- C22H28Ag2N4O10S2 (P-1): r2SCAN+rVV10 shifted to the HSE06 gap refractive index at 589 nm for light polarized at 33° to a 1.58, refractive index at 589 nm in a direction 37° from the b axis 1.82, refractive index at 43° from [001] at a wavelength of 589 nm 2.00
- LiCaLaS3 (Pnma): r2SCAN shifted to the HSE06 gap a-axis refractive index at 589 nm 2.46, index of refraction along b at a wavelength of 589 nm 2.43, index of refraction along c at a wavelength of 589 nm 2.50